Zr2Ni2Ag (space group P4/mbm) | r2SCAN+rVV10 | ΔHf: -0.36 eV per atom
Fe2Ni (space group Cmcm) | r²SCAN | CIE L*: 80 | CIELAB red-green coordinate a*: -1 | b*: 1 | CIELAB chroma C*: 1